Simulation summary

NaCmTiO4 [P4/nmm] by r²SCAN -> 2p-projected electron count per O site in the occupied bands 4.9, centre of gravity of the occupied O 2p states with respect to the top of the valence band -2.97 eV
La2Ni4SnSb3 [P-4m2] by r²SCAN -> 5s-projected electron count per Sn site in the occupied bands 1.4, centre of gravity of the occupied Sn 5s states with respect to the Fermi energy -7.69 eV, 5p-projected electron count per Sn site in the occupied bands 2.8, centre of gravity of the occupied Sn 5p states with respect to the Fermi energy -3.39 eV, 5s-projected electron count per Sb site in the occupied bands 1.5, centre of gravity of the occupied Sb 5s states with respect to the Fermi energy -10.11 eV
RhCeH [#36] by r²SCAN -> 5d-projected electron count per Ce site in the occupied bands 2.1, centre of gravity of the occupied Ce 5d states with respect to the Fermi energy -2.83 eV, 4f-projected electron count per Ce site in the occupied bands 1.1, centre of gravity of the occupied Ce 4f states with respect to the Fermi energy -0.73 eV, 4d-projected electron count per Rh site in the occupied bands 8.3, centre of gravity of the occupied Rh 4d states with respect to the Fermi energy -2.82 eV
Al₂AgMgY₄ [#166] by r²SCAN -> 4d-projected electron count per Y site in the occupied bands 2.2, centre of gravity of the occupied Y 4d states with respect to the Fermi energy -1.74 eV, 4d-projected electron count per Ag site in the occupied bands 9.7, centre of gravity of the occupied Ag 4d states with respect to the Fermi energy -5.19 eV, 3p-projected electron count per Al site in the occupied bands 2.7, centre of gravity of the occupied Al 3p states with respect to the Fermi energy -1.79 eV
DyCoC₆N₆ [#194] by r²SCAN -> 5d-projected electron count per Dy site in the occupied bands 1.2, centre of gravity of the occupied Dy 5d states with respect to the top of the valence band -3.39 eV, 3d-projected electron count per Co site in the occupied bands 7.6, centre of gravity of the occupied Co 3d states with respect to the top of the valence band -1.65 eV, 2p-projected electron count per C site in the occupied bands 2.4, centre of gravity of the occupied C 2p states with respect to the top of the valence band -2.74 eV
antiperovskite PbLa₃C by r²SCAN -> 5d-projected electron count per La site in the occupied bands 2.0, 4f-projected electron count per La site in the occupied bands 0.2, centre of gravity of the occupied La 4f states with respect to the Fermi energy -1.46 eV, 6s-projected electron count per Pb site in the occupied bands 1.5, centre of gravity of the occupied Pb 6s states with respect to the Fermi energy -8.47 eV, 6p-projected electron count per Pb site in the occupied bands 3.0
Tl2Ag2ThTe4 [C2/m] by r2SCAN+rVV10 -> 6s-projected electron count per Tl site in the occupied bands 1.9, centre of gravity of the occupied Tl 6s states with respect to the top of the valence band -4.95 eV, 6p-projected electron count per Tl site in the occupied bands 1.1, 4d-projected electron count per Ag site in the occupied bands 9.9, centre of gravity of the occupied Ag 4d states with respect to the top of the valence band -4.12 eV, 6d-projected electron count per Th site in the occupied bands 2.5
Zn₅Pt₄Y₂ [#69] by r²SCAN -> 4d-projected electron count per Y site in the occupied bands 2.2, centre of gravity of the occupied Y 4d states with respect to the Fermi energy -2.60 eV, 5d-projected electron count per Pt site in the occupied bands 9.2, centre of gravity of the occupied Pt 5d states with respect to the Fermi energy -3.27 eV, 3d-projected electron count per Zn site in the occupied bands 10, centre of gravity of the occupied Zn 3d states with respect to the Fermi energy -7.43 eV